Calculated properties

According to SOGGA, Pt<sub>2</sub>V<sub>3</sub> in Fmmm, No. 69 has a volume of the conventional unit cell (20 atoms) of 272.7 Å³.
According to DFT (PBEsol), C15 Cr<sub>2</sub>Ti has a volume of the conventional unit cell (24 atoms) of 310.9 Å³ and a volume per atom of 12.95 Å³.
According to r²SCAN+rVV10, C<sub>10</sub>H<sub>8</sub>CoN<sub>14</sub> in C2/c, No. 15 has a volume of the conventional unit cell of 1474 Å³ and a number of atoms in the cell of 132.
According to DFT (r2SCAN), NpPdCaO<sub>6</sub> in P-31c, No. 163 has a volume of the conventional unit cell of 246.8 Å³ and a number of formula units Z of 2.
At the EAM (force field) level, Ni<sub>2</sub>Pd<sub>3</sub>Co<sub>4</sub> in C2/m, No. 12 shows a volume of the conventional unit cell (Z = 2) of 225.2 Å³.
According to SevenNet-l3i5 (machine-learned potential), AlIn<sub>2</sub>PAs<sub>2</sub> in Cm, No. 8 has a volume of the conventional unit cell of 318.1 Å³ and a number of atoms in the cell of 12.
At the DFT-LDA level, W3Zr4MoSi8 in Pm shows a volume of the conventional unit cell of 244.9 Å³, a number of formula units Z of 1 and a volume per atom of 15.30 Å³.
According to PBE0, FeSi17N24 in Pm has a volume of the conventional unit cell of 440.6 Å³ and a number of formula units Z of 1.
According to DFT (PBEsol), La<sub>3</sub>BaS<sub>4</sub> in Cmmm, No. 65 has a volume of the conventional unit cell of 413.2 Å³ and a number of formula units Z of 2.
At the PET-OMat-S (machine-learned potential) level, AlGaNP in Pmm2, No. 25 shows a volume of the conventional unit cell (Z = 1) of 61.97 Å³.
According to SevenNet-l3i5 (machine-learned potential), Zr<sub>2</sub>GeO<sub>6</sub> in I4/mmm, No. 139 has a volume of the conventional unit cell (18 atoms) of 194.1 Å³.
At the DFT (PBEsol) level, rock-salt SrSe in Fm-3m shows a volume of the conventional unit cell of 237.8 Å³ and a number of atoms in the cell of 8.
According to revTPSS, AlInO<sub>3</sub> in Pm-3m, No. 221 has a volume of the conventional unit cell (Z = 1) of 49.92 Å³.
At the DFT (PBEsol) level, CdPb<sub>5</sub>SeTe<sub>5</sub> in P3m1, No. 156 shows a volume of the conventional unit cell of 376.8 Å³ and a number of formula units Z of 1.
At the PET-MAD-S 1.6 (machine-learned potential) level, HfTa<sub>3</sub>C<sub>4</sub> in Pmmm, No. 47 shows a volume of the conventional unit cell (Z = 1) of 91.09 Å³.
At the r²SCAN+rVV10 level, CrCuTlF<sub>6</sub> in C2/c, No. 15 shows a volume of the conventional unit cell of 523.4 Å³ and a number of atoms in the cell of 36.